When diaspore (AlO(OH)) is calculated with r²SCAN+rVV10, the density is 3.41 g/cm³, the energy above competing phases is -22 meV/atom and the cohesive energy is 5.49 eV/atom. Measurements on it find a density of 3.39 g/cm³ (diaspore, natural, about 1.6% SiO2 and 1.4% Fe2O3).

We ran HSE06 on BiInTe in P-3m1, no. 164 and found that its density is 6.60 g/cm³ and its energy above competing phases is 27 meV/atom.

When Rb12Na5MoBi6 in P-62m, no. 189 is calculated with r²SCAN+rVV10, the density is 4.13 g/cm³, the energy above competing phases is 137 meV/atom, the cohesive energy is 1.88 eV/atom and the states at Fermi level is 0.05 per eV per atom.

When BeCd3HgTe5 in P1 is calculated with r2SCAN, the density is 6.100 g/cm³, the mean distance to the nearest neighbour is 2.649 Å, the lattice constant a is 6.390 Å, the lattice constant b is 7.784 Å, the lattice constant c is 7.795 Å and the mean distance from Cd to its 4 nearest neighbours is 2.835 Å.

We ran r2SCAN on MgAl2Ta2O9 in Cc and found that its density is 6.75 g/cm³, its energy above competing phases is 61 meV/atom and its cohesive energy is 6.74 eV/atom.

When amorphous silicon-antimony-tellurium-selenium (22 at.% Si, 12 at.% Sb, 27 at.% Te and 39 at.% Se) is calculated with r²SCAN+rVV10 (remark: a learned potential made the glass), the density is 4.27 g/cm³.

We ran r²SCAN+D4 on MoO3-II and found that its density is 4.76 g/cm³ and its energy above competing phases is 26 meV/atom. In the lab, MoO3 (orthorhombic, Pnma) shows a density of 4.692 g/cm³.

We ran r2SCAN on AgSbTeO6 in Pna21, no. 33 and found that its density is 6.69 g/cm³ and its cohesive energy is 3.81 eV/atom.

We ran r²SCAN+rVV10 on enargite-type Cu3PSe4 and found that its density is 5.55 g/cm³, its energy above competing phases is -20 meV/atom and its cohesive energy is 3.54 eV/atom.

We ran r²SCAN+rVV10 on GeSi2S6 in C2/c, no. 15 and found that its density is 2.67 g/cm³, its energy above competing phases is 52 meV/atom and its cohesive energy is 4.14 eV/atom.

We ran r2SCAN on stannite Cu2ZnGeSe4 and found that its density is 5.54 g/cm³, its energy above competing phases is 8 meV/atom and its cohesive energy is 3.34 eV/atom. As measured, it has a density of 5.5 g/cm³ (tetragonal stannite, observed).

We ran r2SCAN on WCu2 in I4/mmm and found that its density is 13.27 g/cm³, its mean distance to the nearest neighbour is 2.563 Å, its lattice constant a is 2.669 Å, its lattice constant c is 10.93 Å and its mean distance from the W site to its 12 nearest neighbours is 2.677 Å.

We ran r2SCAN on Ag2BeSiO4 in Pc and found that its density is 5.88 g/cm³, its energy above competing phases is 14 meV/atom and its cohesive energy is 5.13 eV/atom.

We ran r2SCAN on ErNi2Si2 in I4/mmm, no. 139 and found that its density is 7.80 g/cm³, its energy above competing phases is -58 meV/atom and its states at Fermi level is 0.60 per eV per atom.

We ran r²SCAN+rVV10 on amorphous germanium-selenium-sulfur (28 at.% Ge, 53 at.% Se and 19 at.% S) (remark: a learned potential made the glass) and found that its density is 3.766 g/cm³, its Young's modulus is 13.585 GPa, its mean coordination is 2.560, its mean bond length is 2.334 Å and its formation energy is -0.191 eV/atom.

We ran r2SCAN on Ti3Fe4Ga in P4/mmm and found that its density is 6.74 g/cm³.

We ran r²SCAN+U on Li16Ni4MoO4(PO4)7 in P1, no. 1 and found that its density is 3.00 g/cm³ and its energy above competing phases is 63 meV/atom.

We ran r2SCAN on Y3AlO6 in R-3, no. 148 and found that its density is 4.96 g/cm³, its energy above competing phases is 59 meV/atom and its cohesive energy is 7.00 eV/atom.

We ran r²SCAN+rVV10 on a-Hf-Al-Ta-O (cation ratio Hf:Al:Ta = 40:31:29) (remark: a learned potential made the glass) and found that its density is 7.465 g/cm³, its Young's modulus is 129.520 GPa, its mean coordination of the cations is 5.710, its mean bond length is 1.993 Å and its formation energy is -3.351 eV/atom.

We ran r²SCAN+U on Be4NiO5 in Cmc21, no. 36 and found that its density is 3.93 g/cm³ and its energy above competing phases is 32 meV/atom.

When Ta11TcGe24 in C2 is calculated with r2SCAN, the density is 10.93 g/cm³, the energy above competing phases is 135 meV/atom, the cohesive energy is 5.28 eV/atom and the states at Fermi level is 0.36 per eV per atom.

We ran r2SCAN on K2SrP4O12 in I-4, no. 82 and found that its density is 2.84 g/cm³, its energy above competing phases is -13 meV/atom and its cohesive energy is 5.29 eV/atom. Measurements on it find a density of 2.838 g/cm³ (tetragonal, X-ray diffraction).

When Ni3Fe8TeO18 in P3, no. 143 is calculated with r²SCAN+U, the density is 5.61 g/cm³ and the energy above competing phases is 20 meV/atom.

When Cu2HfO4 in I41/a, no. 88 is calculated with r²SCAN+rVV10, the density is 8.80 g/cm³, the energy above competing phases is 35 meV/atom and the cohesive energy is 5.84 eV/atom.

When Ag2ZnSiTe4 in I-42m is calculated with r2SCAN, the density is 5.68 g/cm³, the energy above competing phases is 26 meV/atom and the cohesive energy is 2.82 eV/atom.

When LaNiIO6 in P312 is calculated with r2SCAN, the density is 5.77 g/cm³, the energy above competing phases is -47 meV/atom and the cohesive energy is 4.59 eV/atom.

When C18H12N2O4Zn in P-1, no. 2 is calculated with r²SCAN+rVV10, the density is 1.61 g/cm³.

When SnTe2 in P-3m1, no. 164 is calculated with r²SCAN+rVV10, the density is 6.42 g/cm³, the energy above competing phases is 50 meV/atom, the cohesive energy is 2.97 eV/atom and the states at Fermi level is 0.32 per eV per atom.

We ran r²SCAN+rVV10 on TlSnO3 in R-3, no. 148 and found that its density is 8.40 g/cm³, its energy above competing phases is 149 meV/atom, its cohesive energy is 4.22 eV/atom and its states at Fermi level is 0.40 per eV per atom.